Compound  Symmetry  Method  Mean Bader effective charge Q_B of C [e]  Mean Bader effective charge Q_B of H [e]  Mean Bader effective charge Q_B of O [e]  Mean Bader effective charge Q_B of N [e]  Mean Bader effective charge Q_B of S [e]
C14H13NOS  P21  r2SCAN+rVV10  0.12  0.06  -1.06  -1.32  -0.01